- melt-quenched amorphous Fe₅₁Co₁₂B₂₆P₁₁ (at.%): DFT-r2SCAN (remark: a learned potential made the glass) harmonic specific heat at 100 K 0.232 kJ/(kg K), harmonic specific heat at 150 K 0.341 kJ/(kg K), harmonic specific heat at 200 K 0.412 kJ/(kg K), harmonic specific heat at 250 K 0.459 kJ/(kg K), harmonic specific heat at 300 K 0.492 kJ/(kg K), harmonic specific heat at 400 K 0.530 kJ/(kg K)
- Ta5VCo10 in Immm, +3% biaxial strain in the (001) plane: DFT-r2SCAN (remark: doubtful: it relaxed to a cell whose proportions differ from the given one's by over 8%) calculated bandgap energy 0.00 eV
- Mg₂Si(110)/BeO(11-20) junction, fit 2: r2SCAN+rVV10 with HSE06 band edges band offset VBM(film) − VBM(substrate) 4.97 eV, band offset CBM(film) − CBM(substrate) -4.09 eV
- ScNbSn in #129: DFT-r2SCAN magnetisation μ_0M 0.098 T, spin polarization P at the Fermi energy 29 %
- W₂MoSe₄S₂ in #156: r2SCAN+rVV10 m_h* (ab plane) 0.88 m₀, c-axis hole effective mass 3.2 m₀
- SrCuScSe₂S in #63, hydrogen interstitial: r2SCAN with HSE06 band edges spectral width of the emission at T = 300 K (h⁺ capture, initial q = -1) 0.46 eV
- Mg₅Sb₄O₁₅ in #1: DFT-r2SCAN heat of formation -2.15 eV per atom
- NbNiB₃ in #63: DFT-r2SCAN rigidity modulus 131 GPa, Young modulus 341 GPa, Poisson's ratio (μ) 0.30, volumetric mass density 6.93 g/cm3, bulk modulus of elasticity 282 GPa
- YSc₂Te₄ in #12: r2SCAN+rVV10 average volume per atom 30.4 Å³ per atom
- Ag₄GaAl₂ in #156: DFT-r2SCAN EFG tensor eigenvalue V_zz for Ga -4.18 ×10²¹ V/m², (V_xx − V_yy)/V_zz at the Ga site 0.01, magnitude of C_Q(Ga) 17.3 MHz, max. NQR freq. (Ga) 8.65 MHz
- ordered BaTe₀.₅Se₂.₅ in #8: r2SCAN+SOC (remark: The undoped crystal's own electrons and holes change the coefficient by 10 μV/K or more up to 10¹⁸ per cm³ at 600 K and up to 10¹⁹ at 900 K, and the second set's often at heavier doping and lower temperature too. Those values, of which some even have their sign reversed, hang on the gap, and on giving electrons and holes the same relaxation time. r2SCAN usually makes a gap too narrow. HSE06 gives these bands a gap of 0.99 eV) 600 K thermoelectric power (TEP) without doping -61 uV/K, 900 K thermoelectric power (TEP) without doping -114 uV/K
- YbAmO₄ in #166: DFT-HSE06 calculated direct band gap 1.39 eV